{"compound": "CoSc2IO8", "space_group": "Cmmm", "method": "r2SCAN", "electron effective mass along a [m₀]": 12, "me*[001] [m₀]": 14}
{"compound": "Na2In2S3", "space_group": "C2/m", "method": "r2SCAN", "me* along b [m₀]": 0.27, "effective mass of electrons at an angle of 2° to the normal of the (100) plane [m₀]": 0.28, "me* at 2° from c [m₀]": 0.38}
{"compound": "AgV2F12", "space_group": "P-1", "method": "r²SCAN+rVV10", "effective mass of electrons at an angle of 6° to the crystallographic b axis [m₀]": 18}
{"compound": "C3H9Br2N", "space_group": "P21/c", "method": "r²SCAN+rVV10", "me* along b [m₀]": 2.2, "effective mass of electrons at an angle of 17° to the normal of the (100) plane [m₀]": 3.2, "me* at 17° from c [m₀]": 5.4}
{"compound": "C14H18Ag2Br4N2", "space_group": "P21/c", "method": "r²SCAN+rVV10", "electron effective mass along a [m₀]": 3.7, "me* (⊥ ab) [m₀]": 8.7, "me* along b [m₀]": 44}
{"compound": "LiUGeO5", "space_group": "C2/c", "method": "r²SCAN+U", "me*[001] [m₀]": 2.3, "me* along b [m₀]": 6.6, "me* (⊥ bc) [m₀]": 17}
{"compound": "C5H12ClNO", "space_group": "P21/c", "method": "r²SCAN+rVV10", "me* along b [m₀]": 1.1, "me* at 17° from [101] [m₀]": 1.6, "me* at 16° from [10−1] [m₀]": 5.6}
{"compound": "K2NaPmBr6", "space_group": "P21/c", "method": "r²SCAN+rVV10", "me* along b [m₀]": 7.5, "electron effective mass along a [m₀]": 8.8, "me* (⊥ ab) [m₀]": 13}
{"compound": "Li2TaNbRu2Si2", "space_group": "P-4m2", "method": "r2SCAN", "in-plane electron effective mass m*ab [m₀]": 0.37, "me*[001] [m₀]": 0.31}
{"compound": "Os3Al2Si3", "space_group": "P-1", "method": "r2SCAN", "me* at 10° from [1−10] [m₀]": 0.46, "me* at 12° from c [m₀]": 1.0, "me* at 24° from [110] [m₀]": 4.4}
{"compound": "K3LaGe2O7", "space_group": "P63/mmc", "method": "r2SCAN", "in-plane electron effective mass m*ab [m₀]": 0.59, "me*[001] [m₀]": 0.54}
{"compound": "TbOAt", "space_group": "P4/nmm", "method": "r²SCAN+rVV10", "in-plane electron effective mass m*ab [m₀]": 2.2, "me*[001] [m₀]": 0.92}
{"compound": "Rb3Ce3PaTe8", "space_group": "R-3m", "method": "r²SCAN+rVV10", "in-plane electron effective mass m*ab [m₀]": 26}
{"compound": "V3SI3Br4", "space_group": "Cm", "method": "r²SCAN+U+rVV10", "me* along b [m₀]": 5.4, "effective mass of electrons at an angle of 15° to the normal of the (100) plane [m₀]": 5.6, "me* at 15° from c [m₀]": 16}
{"compound": "MgAlON", "space_group": "Pca21", "method": "r2SCAN", "me* along b [m₀]": 0.33, "electron effective mass along a [m₀]": 0.35, "me*[001] [m₀]": 0.35}
{"compound": "CrGeMoO6", "space_group": "P42nm", "method": "r²SCAN+U", "in-plane electron effective mass m*ab [m₀]": 1.9, "me*[001] [m₀]": 34}
{"compound": "TlNiP3O9", "space_group": "R3", "method": "r²SCAN+U", "in-plane electron effective mass m*ab [m₀]": 10, "me*[001] [m₀]": 12}
{"compound": "C16H15F3N2S", "space_group": "P-1", "method": "r²SCAN+rVV10", "effective mass of electrons at an angle of 31° to the normal of the (100) plane [m₀]": 11, "me* at 25° from [1−1−1] [m₀]": 12, "me* at 9° from [1−11] [m₀]": 20}
{"compound": "TlGeBr2Cl", "space_group": "Cm", "method": "r²SCAN+rVV10", "electron effective mass along a [m₀]": 0.16, "me* along b [m₀]": 0.27, "me* (⊥ ab) [m₀]": 1.3}
{"compound": "Ba2MoN3", "space_group": "P-1", "method": "r2SCAN", "me* at 16° from [011] [m₀]": 0.71, "me* at 25° from [11−1] [m₀]": 0.77, "me* at 13° from [1−11] [m₀]": 0.86}
{"compound": "LaAg3S3", "space_group": "R-3", "method": "r2SCAN", "in-plane electron effective mass m*ab [m₀]": 0.32, "me*[001] [m₀]": 0.26}
{"compound": "C18H12N2O4", "space_group": "P-1", "method": "r²SCAN+rVV10", "effective mass of electrons at an angle of 10° to the crystallographic b axis [m₀]": 3.4, "effective mass of electrons at an angle of 23° to the normal of the (100) plane [m₀]": 8.0, "me* at 5° from [10−1] [m₀]": 15}
{"compound": "X2-LSO", "space_group": "C2/c", "method": "r2SCAN", "me* at 14° from c [m₀]": 0.48, "me* along b [m₀]": 0.49, "effective mass of electrons at an angle of 14° to the normal of the (100) plane [m₀]": 0.49}
{"compound": "Na2Ni(PO4)F", "space_group": "P21/c", "method": "r²SCAN+U", "me* along b [m₀]": 19}
{"compound": "CaSn2O3", "space_group": "Pnma", "method": "r²SCAN+rVV10", "electron effective mass along a [m₀]": 0.26, "me* along b [m₀]": 0.91, "me*[001] [m₀]": 1.0}
{"compound": "AgAuF3", "space_group": "P21/c", "method": "r2SCAN", "me* at 16° from [101] [m₀]": 1.1, "me* at 24° from [10−1] [m₀]": 2.8, "me* along b [m₀]": 2.9}
{"compound": "CaAgSb", "space_group": "Pnma", "method": "r2SCAN", "me*[001] [m₀]": 0.31, "me* along b [m₀]": 0.48, "electron effective mass along a [m₀]": 1.3}
{"compound": "tetragonal lanthanum oxyfluoride", "method": "r2SCAN", "in-plane electron effective mass m*ab [m₀]": 2.5, "me*[001] [m₀]": 8.2}
{"compound": "NaCa2PuO6", "space_group": "P21/c", "method": "r2SCAN", "effective mass of electrons at an angle of 8° to the normal of the (100) plane [m₀]": 13, "me* along b [m₀]": 21, "me* at 8° from c [m₀]": 38}
{"compound": "Cs2SnTe3O12", "space_group": "R-3m", "method": "r2SCAN", "in-plane electron effective mass m*ab [m₀]": 0.31, "me*[001] [m₀]": 0.29}
{"compound": "RaAg2O4", "space_group": "I41/a", "method": "r2SCAN", "in-plane electron effective mass m*ab [m₀]": 30, "me*[001] [m₀]": 7.6}
{"compound": "Cs4AuBr2Cl", "space_group": "P2/m", "method": "r²SCAN+rVV10", "conduction-band effective mass along the [101] axis [m₀]": 0.48, "me* along b [m₀]": 0.55, "conduction-band effective mass along the [10−1] axis [m₀]": 3.1}